Calculated properties

When Ag2Mg3Sc (Pmc21) is calculated with r2SCAN meta-GGA, the bulk modulus B_0 is 59 GPa.
We ran PET-OMat-S (machine-learned potential) on TiMoN2 (Amm2) and found that its bulk modulus B_0 is 316 GPa.
We ran r2SCAN meta-GGA on AlPt3V12 (Pmmm) and found that its bulk modulus B_0 is 199 GPa.
We ran SevenNet-l3i5 (machine-learned potential) on TaNb2MoCo2 (Fmm2) and found that its bulk modulus B_0 is 222 GPa.
When PdPtRhNb (P4mm) is calculated with PET-OMat-S (machine-learned potential), the bulk modulus B_0 is 197 GPa.
When delta-tantalum(III) nitride (Fm-3m) is calculated with r2SCAN meta-GGA, the bulk modulus B_0 is 354 GPa. As measured, TaN (phase not stated) has a bulk modulus of 288 GPa.
We ran vdW-DF on rubidium hexabromotitanate(IV) (Rb2TiBr6) (Fm-3m) and found that its bulk modulus B_0 is 13 GPa.
We ran PET-MAD-S 1.6 (machine-learned potential) on Hg3CdSSeTe2 (Cm) and found that its bulk modulus B_0 is 44 GPa.
We ran r2SCAN meta-GGA on γ-Zn8Au5 and found that its bulk modulus B_0 is 126 GPa.
When Au2Ca3SrSb2 (P-4m2) is calculated with PET-OMAD-S (machine-learned potential), the bulk modulus B_0 is 47 GPa.
When Pt3MgY2Ge4 (P-4m2) is calculated with r2SCAN meta-GGA, the bulk modulus B_0 is 123 GPa.
We ran r2SCAN meta-GGA on Ge2Mo2N5 (R3m) and found that its bulk modulus B_0 is 108 GPa.
When Zn4Ca4As2Te3Se2 (P-3m1) is calculated with r2SCAN+rVV10, the bulk modulus B_0 is 43 GPa.
We ran PET-MAD-S 1.6 (machine-learned potential) on Sr3SbBr3 (Pm-3m) and found that its bulk modulus B_0 is 29 GPa.
We ran r2SCAN+U on Mn3HgO7 (P-1) and found that its bulk modulus B_0 is 96 GPa.
We ran MACE-MPA-0 (machine-learned potential) on VZn2Se4 (I-4) and found that its bulk modulus B_0 is 30 GPa.